InB₄NAs₄ [R3m] was studied in PBEsol+D3(BJ), where its volume of the unit cell (hexagonal axes, 30 atoms) equals 413.5 Å³.
RbTlTe3 [Imm2] was studied in r²SCAN, where its unit-cell volume (10 atoms) equals 377.5 Å³ and its volume per atom equals 37.75 Å³.
Within SCAN, Ta4AuC2As [P-6m2] is found to have a volume of the unit cell (8 atoms) of 114.1 Å³.
Pt₂RhY₅ [Pbam] was studied in r²SCAN, where its unit cell volume equals 393.4 Å³ and its number of formula units Z equals 2.
AgIrY₂C [P4/mmm] was studied in r²SCAN, where its unit cell volume (5 atoms) equals 96.85 Å³ and its volume per atom equals 19.37 Å³.
Within vdW-DF-cx, AgNa₃Cl₃Br [Pm3̄m] is found to have a cell volume V (Z = 1) of 185.2 Å³.
SbPTe3 [C2/m] was studied in r2SCAN+D3(BJ), where its unit cell volume equals 608.5 Å³, its number of formula units Z equals 4 and its volume per atom equals 30.42 Å³.
Within r²SCAN, NiPt4InP [P4/mmm] is found to have a cell volume V (7 atoms) of 106.0 Å³.
Within LDA, Sn₂ScY [Amm2] is found to have a unit cell volume of 192.4 Å³ and a number of atoms in the cell of 8.
Within vdW-DF-cx, hcp Sc [P63/mmc] is found to have a cell volume (2 atoms) of 47.42 Å³ and a volume per atom of 23.71 Å³.
ordered Ba₀.₅Ca₀.₅Te [P6₃/mmc] was studied in PBEsol+D3(BJ), where its volume of the conventional unit cell equals 276.9 Å³ and its number of atoms in the cell equals 8.
Within r2SCAN+D3(BJ), ZrHf₄S₉Te [P3m1] is found to have a unit cell volume of 345.6 Å³ and a number of formula units Z of 1.